Computed values

crystal  space group  case  theory  remark  result
Al4Se3S  Cm  -  r²SCAN+D3(BJ)  -  lowest optical phonon at the zone centre (negative if imaginary) 69.60 cm⁻¹
orthorhombic Hf4IrCu3  #47  -  DFT (r2SCAN)  -  mean Bader basin volume (Hf) 14.5 Å³; mean Bader basin volume (Ir) 24.4 Å³; mean Bader basin volume (Cu) 17.6 Å³
trigonal TlCdBiCl6  #149  -  GW (G0W0@PBEsol)  -  theoretical smallest direct gap 5.231 eV
AcCoC2  Amm2  -  DFT (r2SCAN)  -  mean Bader charge (Ac) 1.80 e; mean Bader charge (Co) 0.10 e; mean Bader charge (C) -0.95 e
rhombohedral Li3Mg5PbBi3  #160  -  r²SCAN+rVV10  -  volume 25.9 Å³ per atom
trigonal Zr3Ir2  #164  -  DFT (r2SCAN)  -  colour CIELAB (L*) 75; colour CIELAB (a*) -2; colour CIELAB (b*) 7; colour CIELAB (C*) 8
hexagonal Ti3Ir2Ga3  #189  -  vdW-DF2  doubtful: it includes the strain energy of another functional's geometry  formation energy -0.48 eV per atom
tetragonal LaPt2InSi  #129  -  DFT (r2SCAN)  -  plasma frequency 4.86 eV; rms Fermi velocity 5.50 ×10⁵ m/s; resistivity times mean free path 12.2 ×10⁻¹⁶ Ω m²; lowest plasma frequency 4.09 eV; highest plasma frequency 5.20 eV; resistivity times mean free path along best axis 10.6 ×10⁻¹⁶ Ω m²
AlSe  P63/mmc  -  r²SCAN+rVV10  -  shear modulus 18 GPa; Young's modulus 46 GPa
rhombohedral Na2MgSnBr6  #146  -  r²SCAN + spin-orbit coupling  -  valence spin splitting 14 meV; conduction spin splitting 6 meV; conduction spin splitting coefficient α 0.13 eV Å
Ca4ZrTi3Si4O20  P-1  (11-2) surface  DFT (r2SCAN)  -  surface energy 0.80 J/m²
orthorhombic Fe3Co  #74  -  DFT (r2SCAN)  -  mean Bader charge (Fe) 0.07 e; mean Bader charge (Co) -0.20 e
rhombohedral Ba3Mn2O8  #166  300 K  r²SCAN+U  -  frequency below which heat is carried (50%) 63 cm-1; frequency below which heat is carried (90%) 330 cm-1
monoclinic KHgBr2Cl  #11  -  r²SCAN+rVV10 shifted to the HSE06 gap  -  onset of direct absorption at 1 per μm 3.65 eV; theoretical onset above band gap 0.30 eV; onset of direct absorption at 10 per μm 4.24 eV; direct absorption at 589 nm 0.00 per μm; efficiency of an ideal solar cell 0.5 μm thick by direct absorption 0.6 %
orthorhombic Mg2AlTaN4  #31  -  DFT (r2SCAN)  -  rms displacement at 298 K (Mg, a) 0.070 Å; rms displacement at 298 K (Mg, b) 0.068 Å; rms displacement at 298 K (Mg, c) 0.080 Å; rms displacement at 298 K (Al, a) 0.061 Å; rms displacement at 298 K (Al, b) 0.063 Å; rms displacement at 298 K (Al, c) 0.067 Å
AgAlGeS4  I-4  -  hybrid DFT (HSE06)  -  theoretical least direct gap 3.60 eV; theoretical band gap with spin-orbit coupling 3.34 eV